Calculated properties

With r2SCAN, we obtain for Cu₂LaSi₂Y [P3̄m1, No. 164] a unit cell volume of 119.7 Å³ and a number of atoms in the cell of 6.

Calculations on AsSe₄Te [C2/m, No. 12] with r²SCAN+D4 yield a unit-cell volume of 302.4 Å³ and a number of formula units Z of 2.

Calculations on CuGaSTe [I2₁2₁2₁, No. 24] with r2SCAN yield a unit cell volume (16 atoms) of 363.7 Å³.

With r2SCAN, we obtain for Al₂BeMgN₆Si₂ [Pc, No. 7] a unit cell volume (Z = 2) of 235.2 Å³ and a volume per atom of 9.800 Å³.

With PBE0, we obtain for CoTeO3 [Pnma] (remark: not the ground state) a volume of the conventional unit cell of 242.1 Å³ and a number of formula units Z of 4.

Calculations on As₂LaRh₂ [P4/nmm, No. 129] with PBE yield a unit-cell volume (Z = 2) of 189.5 Å³.

With LDA, we obtain for GeIr [P6₃/mmc, No. 194] a cell volume (Z = 2) of 62.70 Å³.

With r²SCAN+U, we obtain for KMnO₄Rb₂ [Imm2, No. 44] a unit-cell volume (16 atoms) of 323.0 Å³ and a volume per atom of 20.19 Å³.

Calculations on Hg₃S₃SeZn [Pm, No. 6] with r2SCAN yield a cell volume (8 atoms) of 201.6 Å³ and a volume per atom of 25.20 Å³.

Calculations on Nb6MnSn [Pm-3] with r2SCAN yield a volume of the conventional unit cell (8 atoms) of 143.6 Å³.

With HSE06, we obtain for Cs4H4S2TeSe [Cm] a volume of the unit cell (24 atoms) of 851.1 Å³.

Calculations on Sc2SiTe [R-3m] with r2SCAN yield a cell volume (hexagonal axes, 12 atoms) of 278.0 Å³.

Calculations on BaBi₂O₆ [P3̄1m, No. 162] with r²SCAN+rVV10 yield a unit cell volume of 154.9 Å³ and a number of formula units Z of 1.

Calculations on half-Heusler lithium zinc arsenide with LAK yield a volume of the unit cell of 214.4 Å³ and a number of formula units Z of 4.

Calculations on CuAlP4 [P42/n] with r²SCAN+rVV10 yield a cell volume (Z = 2) of 225.7 Å³.

With PBE+D3(BJ), we obtain for 2H-aluminum monophosphide a unit cell volume of 81.10 Å³ and a number of atoms in the cell of 4.

Calculations on LiNd₃S₇Si [P6₃, No. 173] with r2SCAN yield a volume of the conventional unit cell (24 atoms) of 517.0 Å³.

Calculations on C₂Ge₂Si [Cm, No. 8] with GFN1-xTB (tight binding) yield a unit cell volume (Z = 4) of 294.6 Å³.

With r2SCAN, we obtain for SiGe [P63/mmc] a unit cell volume of 71.08 Å³, a number of atoms in the cell of 4 and a volume per atom of 17.77 Å³.

With r²SCAN+U, we obtain for MgNiMnO4 [P4122] a unit cell volume of 286.2 Å³ and a number of atoms in the cell of 28.

With PBEsol, we obtain for AsBa₄BiO₁₂Sb₂ [I4/mmm, No. 139] a cell volume (Z = 2) of 589.1 Å³ and a volume per atom of 14.73 Å³.

Calculations on La₂Rh [Pnnm, No. 58] with BEEF-vdW yield a unit cell volume (6 atoms) of 200.2 Å³.

Calculations on NiWO4 [P2/c] with HISS (remark: not the ground state) yield a unit cell volume of 126.9 Å³, a number of formula units Z of 2 and a volume per atom of 10.58 Å³.

With vdW-DF3-opt2, we obtain for O₈Sr₆Zr [Fm3̄m, No. 225] a volume of the unit cell (Z = 4) of 1035 Å³.